CaAuSi2 (space group No. 11); r²SCAN; principal component of the electric field gradient at the calcium site 0.93 ×10²¹ V/m²; η of the EFG at Ca 0.55; abs(CQ) for Ca 0.916 MHz; maximum calcium nuclear quadrupole resonance (NQR) frequency 0.190 MHz
V4Zn2CN (space group No. 164); r²SCAN; principal component of the electric field gradient at the nitrogen site 0.20 ×10²¹ V/m²; η of the EFG at N 0.48; abs(CQ) for N 0.098 MHz; maximum nitrogen nuclear quadrupole resonance (NQR) frequency 0.085 MHz
tetragonal argentic oxide; r²SCAN; principal component of the electric field gradient at the oxygen site -9.88 ×10²¹ V/m²; η of the EFG at O 0.43; abs(CQ) for O 6.11 MHz; maximum oxygen nuclear quadrupole resonance (NQR) frequency 1.77 MHz
ZnAlF5·2H2O (space group No. 74); r²SCAN; principal component of the electric field gradient at the zinc site -4.36 ×10²¹ V/m²; η of the EFG at Zn 0.10; abs(CQ) for Zn 12.8 MHz; maximum zinc nuclear quadrupole resonance (NQR) frequency 3.85 MHz; principal component of the electric field gradient at the aluminum site 1.42 ×10²¹ V/m²; η of the EFG at Al 0.08
ordered Sr2NBr0.8Cl0.2 (space group No. 166); r²SCAN; principal component of the electric field gradient at the chlorine site 1.45 ×10²¹ V/m²; η of the EFG at Cl 0.00; abs(CQ) for Cl 2.86 MHz; maximum chlorine nuclear quadrupole resonance (NQR) frequency 1.43 MHz
Ca3ZnIn (space group No. 63); r²SCAN; principal component of the electric field gradient at the zinc site -0.54 ×10²¹ V/m²; η of the EFG at Zn 0.04; abs(CQ) for Zn 1.60 MHz; maximum zinc nuclear quadrupole resonance (NQR) frequency 0.479 MHz; principal component of the electric field gradient at the indium site 2.05 ×10²¹ V/m²; η of the EFG at In 0.10
BiZn2O2(PO4) (space group No. 62); r²SCAN; principal component of the electric field gradient at the bismuth site -45.4 ×10²¹ V/m²; η of the EFG at Bi 0.24; abs(CQ) for Bi 463 MHz; maximum bismuth nuclear quadrupole resonance (NQR) frequency 76.8 MHz; principal component of the electric field gradient at the phosphorus site -0.74 ×10²¹ V/m²; η of the EFG at P 0.60
Nd4Si2O7Se3 (space group No. 141); r²SCAN; principal component of the electric field gradient at the silicon site -2.76 ×10²¹ V/m²; η of the EFG at Si 0.93